ScHf5N5 [R3m] was studied in r2SCAN meta-GGA, where its r2SCAN electron-phonon resistivity at room temperature in the lowest-resistivity direction equals 32.89 micro-ohm cm, its resistivity ratio of the least conductive to the most conductive direction at the r2SCAN level equals 1.05, its ρ_ph(77 K) from Ziman's formula with r2SCAN equals 3.86 micro-ohm cm, its temperature coefficient of the phonon-limited resistivity at room temperature equals 0.424 % per K, its Drude mean free time of electrons at room temperature from the r2SCAN functional equals 8.3 fs and its ħω_p (r²SCAN) equals 4.20 eV.